Calculated properties

We ran HSE on Mg₆Se₅S in C2/m, #12 and found that its calculated band-gap energy is 2.78 eV.

We ran HSE on C10H14B2Cl4N2O4Pd in P-1 and found that its calculated band-gap energy is 3.32 eV.

We ran GGA-PBEsol on RhW in P4/mmm, #123 and found that its minimum optical phonon frequency ω_min at the Γ point (imaginary modes negative) is 142.3 cm-1, its phonon contribution to the basal-plane electrical resistivity at room temperature is 6.743 μΩ·cm, its ρ_c (phonon-limited, 300 K) is 6.934 μΩ·cm, its electron-phonon mass enhancement parameter λ is 0.330 and its mean free path of electrons at room temperature is 13.18 nm.

We ran HSE06 with spin–orbit coupling on electrons in Cs₂TeOF₄ in Cmcm, #63 and found that its thermopower at 900 K for a doping level of 1e+18 cm⁻³ is -786 μV/K, its thermopower at 900 K for a doping level of 1e+19 cm⁻³ is -587 μV/K, its thermopower at 900 K for a doping level of 1e+20 cm⁻³ is -388 μV/K and its thermopower at 900 K for a doping level of 1e+21 cm⁻³ is -188 μV/K.

We ran r²SCAN on Al₂GaP₃ in I-4m2, #119 (external pressure of 2 GPa) and found that its minimum optical phonon frequency ω_min at the Γ point (imaginary modes negative) is 102.7 cm-1, its mean phonon thermal conductivity κ_ph at a temperature of 300 K is 49.73 W/(m K), its κ_L perpendicular to c at room temperature is 55.74 W/(m K) and its isotropic average of the lattice thermal conductivity tensor at room temperature in the absence of isotopic disorder is 50.94 W/(m K).

We ran r2SCAN with spin–orbit coupling on holes in ZrCu₂TeS₂ in C2/m, #12 (remark: The undoped crystal's own electrons and holes change the coefficient by 10 μV/K or more up to 10¹⁹ per cm³ at 600 K and up to 10¹⁹ at 900 K, and the second set's often at heavier doping and lower temperature too. Those values hang on the gap, and on giving electrons and holes the same relaxation time. r2SCAN usually makes a gap too narrow. HSE06 gives these bands a gap of 0.65 eV) and found that its thermopower at room temperature for a doping level of 1e+18 cm⁻³ is 422 μV/K, its thermopower at room temperature for a doping level of 1e+19 cm⁻³ is 237 μV/K and its thermopower at room temperature for a doping level of 1e+20 cm⁻³ is 67 μV/K.

When P4/mmm NbRu(111)/I4/mmm ZrH₂(101) is calculated with r2SCAN+rVV10, the separation work is 3.35 J/m², the smallest cross-interface atomic separation is 1.82 angstrom and the contact potential difference Φ(NbRu) − Φ(ZrH₂) is 0.59 eV.

We ran r²SCAN on TiGaAl2 in P4/mmm and found that its real relative permittivity (n² − k²) at 633 nm is 5.9 and its imaginary part of the dielectric constant at a wavelength of 633 nm is 15.

We ran PET-MAD-S 1.6 (machine-learned potential) on AuNi₃O in Pm-3m, #221 and found that its longitudinal wave velocity of the polycrystalline aggregate is 5.031 km s⁻¹, its v_t (polycrystal) is 2.317 km s⁻¹ and its Debye temperature derived from elastic moduli is 346.9 K.

We ran vdW-DF2 on BiIn₄Sb₃ in P-43m, #215 and found that its cell volume per atom is 41.1 A^3/atom.

When amorphous C₈₉H₁₁ (mass density 2.505 g cm⁻³) is calculated with r2SCAN+rVV10 (remark: a learned potential made the glass), the glass-limit thermal conductivity at room temperature from Cahill's formula is 1.9 W/(m K), the high-temperature amorphous limit of thermal conductivity (Cahill–Pohl) is 4.3 W/(m K), the longitudinal speed of sound is 13.2 km s⁻¹ and the transverse acoustic velocity is 7.83 km s⁻¹.

When TiNa₂Se₃ in P2₁/m, #11 is calculated with r2SCAN shifted to the HSE06 gap, the calculated offset of the absorption onset above the band gap is 0.14 eV, the direct-transition absorption onset at α = 10 × 10⁴ cm⁻¹ is 1.63 eV, the direct-transition absorption coefficient α(589 nm) is 20 per μm and the ideal PCE at 0.5 μm absorber thickness (direct transitions only) is 28.0 %.

We ran r²SCAN on Bi₂PbCaO₈ in P2, #3 and found that its ρ_calc is 7.98 g/cc, its decomposition energy (negative if stable) is 44 meV atom⁻¹ and its cohesive energy is 4.01 eV/atom.

When R-3c LaAlO3(0001) on P42/mnm MgF2(101) is calculated with r2SCAN+rVV10 with HSE06 band edges, the valence-band edge of LaAlO₃ above that of MgF₂ is 2.89 eV and the conduction-band edge of LaAlO₃ above that of MgF₂ is -1.50 eV.

We ran r²SCAN on Pt₆NiV₂ in Fmmm, #69 and found that its density of states at the Fermi level is 0.67 per eV per atom.

When CsTlCu2Br2Cl2 in C2 is calculated with GGA-PBEsol, the ΔH_f is -0.90 eV/atom.